Calculated properties

| formula | symmetry | functional | result |
|---|---|---|---|
| Sr6Ca2MnFe7O24 | Cmm2 | r2SCAN+U | quadrupole coupling size (Mn) 1.05 MHz; highest NQR line (Mn) 0.297 MHz |
| monoclinic NiCu₂AsO₆ | C2/c | r2SCAN+U | quadrupole coupling size (Ni) 14.2 MHz; highest NQR line (Ni) 7.10 MHz; field gradient Vzz (As) -9.27 ×10²¹ V/m²; field gradient's asymmetry (As) 0.79; quadrupole coupling size (As) 69.7 MHz; highest NQR line (As) 38.3 MHz |
| hexagonal RhAgO₂ | P6₃/mmc | DFT (r2SCAN) | quadrupole coupling size (O) 0.772 MHz; highest NQR line (O) 0.232 MHz |
| monoclinic Bi₄ZrScY₂ | P2/m | r2SCAN+rVV10 | quadrupole coupling size (Zr) 4.41 MHz; highest NQR line (Zr) 1.27 MHz |
| orthorhombic RhNiLaCa | Amm2 | DFT (r2SCAN) | quadrupole coupling size (La) 12.3 MHz; highest NQR line (La) 2.59 MHz; field gradient Vzz (Ni) -3.14 ×10²¹ V/m²; field gradient's asymmetry (Ni) 0.43; quadrupole coupling size (Ni) 12.3 MHz; highest NQR line (Ni) 6.34 MHz |
| Nb2Ru5Ge | Pbam | DFT (r2SCAN) | quadrupole coupling size (Ge) 27.5 MHz; highest NQR line (Ge) 4.28 MHz |
| tetragonal ZnAuPtMg | I4̄m2 | DFT (r2SCAN) | quadrupole coupling size (Zn) 4.97 MHz; highest NQR line (Zn) 1.49 MHz |
| SmCo4B4 | P42/n | DFT (r2SCAN) | quadrupole coupling size (B) 1.17 MHz; highest NQR line (B) 0.611 MHz |
| trigonal Al₂NaCsI₈ | P3̄ | r2SCAN+rVV10 | quadrupole coupling size (Na) 0.178 MHz; highest NQR line (Na) 0.089 MHz; field gradient Vzz (Al) -0.186 ×10²¹ V/m²; field gradient's asymmetry (Al) 0.00; quadrupole coupling size (Al) 0.661 MHz; highest NQR line (Al) 0.198 MHz |
| orthorhombic AlRu₂Ca₂ | Immm | DFT (r2SCAN) | quadrupole coupling size (Ru) 109 MHz; highest NQR line (Ru) 32.4 MHz; field gradient Vzz (Al) 4.14 ×10²¹ V/m²; field gradient's asymmetry (Al) 0.59; quadrupole coupling size (Al) 14.7 MHz; highest NQR line (Al) 4.15 MHz |
| hexagonal Sn₃PdRu₂Mg₃ | P6̄2m | DFT (r2SCAN) | quadrupole coupling size (Ru) 71.5 MHz; highest NQR line (Ru) 21.4 MHz; field gradient Vzz (Pd) 8.64 ×10²¹ V/m²; field gradient's asymmetry (Pd) 0.00; quadrupole coupling size (Pd) 138 MHz; highest NQR line (Pd) 41.3 MHz |
| Hf5TiIn2 | I4/mmm | DFT (r2SCAN) | quadrupole coupling size (In) 264 MHz; highest NQR line (In) 43.9 MHz |